Computed values

With r2SCAN, we obtain for ZnRhSm (space group No. 62) a ρ × λ (worst axis) of 28.9 ×10⁻¹⁶ Ω m².

Calculations on TiCo2Au (space group P4/mmm) with r2SCAN yield a ρ × λ (worst axis) of 22.5 ×10⁻¹⁶ Ω m² and a current spin polarization of -31 %.

With r2SCAN, we obtain for MnFeAl (space group P4/nmm) a ρ × λ (worst axis) of 25.9 ×10⁻¹⁶ Ω m².

Calculations on Al2PtLi2 (space group No. 166) with r2SCAN yield a ρ × λ (worst axis) of 16.8 ×10⁻¹⁶ Ω m².

Calculations on Al2Ga8Ag3 (space group No. 12) with r2SCAN yield a ρ × λ (worst axis) of 15.5 ×10⁻¹⁶ Ω m².

Calculations on Na3Cl (space group No. 123) with r2SCAN+rVV10 yield a ρ × λ (worst axis) of 154 ×10⁻¹⁶ Ω m².

Calculations on Al2ZnPt2NiZr3 (space group No. 38) with r2SCAN yield a ρ × λ (worst axis) of 83.3 ×10⁻¹⁶ Ω m².

With r2SCAN, we obtain for GaNi2Ti2 (space group No. 136) a ρ × λ (worst axis) of 26.6 ×10⁻¹⁶ Ω m².